Computed values

GaAs5Se6Te3 in P3m1, No. 156
functional: rev-vdW-DF2
cell volume V: 367.6 Å³
number of atoms in the cell: 15

RbTaSe2 in P-6m2, No. 187
functional: r²SCAN
unit cell volume (4 atoms): 95.09 Å³

GeSn3O8 in P312, No. 149
functional: GGA-PBEsol
cell volume: 529.9 Å³
number of formula units Z: 2
volume per atom: 22.08 Å³

Mn3Co4Ge in I4/mmm, No. 139
functional: HISS
remark: doubtful
volume of the unit cell: 231.6 Å³
number of formula units Z: 2

Nb3CuRh2 in C2/m, No. 12
functional: PET-OMat-S (machine-learned potential)
cell volume V (24 atoms): 377.2 Å³
volume per atom: 15.72 Å³

Cs3Rb2LiSb2 in R-3m
functional: GGA-PBEsol
unit-cell volume (hexagonal axes): 1016 Å³
number of formula units Z: 3

Sr2HfTiO6 in Amm2, No. 38
functional: SevenNet-0 (machine-learned potential)
unit-cell volume: 269.1 Å³
number of formula units Z: 2
volume per atom: 13.45 Å³

MgReC2 in R-3m
functional: r²SCAN
cell volume (hexagonal axes, Z = 3): 125.4 Å³

IrBe2 in I4/mmm, No. 139
functional: GGA-PBEsol
conventional cell volume (6 atoms): 59.70 Å³

In5N2Sb3 in I-4m2, No. 119
functional: GGA-PBE
unit cell volume: 537.5 Å³
number of atoms in the cell: 20

NbV2Ge6 in C222, No. 21
functional: SevenNet-0 (machine-learned potential)
unit cell volume: 280.5 Å³
number of atoms in the cell: 18

InAl2As2Sb in Pm, No. 6
functional: GGA-PBEsol
unit cell volume: 316.1 Å³
number of atoms in the cell: 12